Computed values

## BaPd2Sn (space group R-3m)
AM05 results
unit-cell volume (hexagonal axes, 12 atoms): 304.8 Å³

## ordered Ti₀.₅Hf₀.₅N (space group #187)
PET-OMat-S (machine-learned potential) results
conventional cell volume (4 atoms): 50.55 Å³

## MnCoPtNi (space group Imma)
SevenNet-0 (machine-learned potential) results
unit cell volume (Z = 4): 199.8 Å³

## Ag2 O3 Te1 (space group #14)
DFT (r2SCAN) results
volume of the conventional unit cell: 367.0 Å³
number of atoms in the cell: 24

## Ge1 Pd4 Si1 (space group #62)
DFT (r2SCAN) results
cell volume: 351.1 Å³
number of formula units Z: 4
volume per atom: 14.63 Å³

## ordered Ba₀.₅Ca₀.₅Ag₂GeS₄ (space group #16)
vdW-DF2 results
cell volume (16 atoms): 404.5 Å³

## half-Heusler LiMgP (space group #216)
DFT-PBEsol results
conventional cell volume (Z = 4): 212.6 Å³

## Ba1 Mn3 S4 (space group #13)
hybrid DFT (HSE06) results
unit cell volume (16 atoms): 418.2 Å³

## Al1 Fe3 Si2 (space group #123)
DFT (r2SCAN) results
unit cell volume: 63.24 Å³
number of formula units Z: 1
volume per atom: 10.54 Å³

## Hg2 S2 Se1 Zn1 (space group #156)
DFT-PBE results
unit-cell volume (6 atoms): 154.3 Å³

## Ni2Nb4S8Te3Se (space group P1)
rVV10 results
volume of the unit cell (18 atoms): 389.7 Å³

## Ba2 O9 Sr1 W2 (space group #166)
DFT (LDA) results
cell volume V (hexagonal axes): 555.0 Å³
number of formula units Z: 3
volume per atom: 13.21 Å³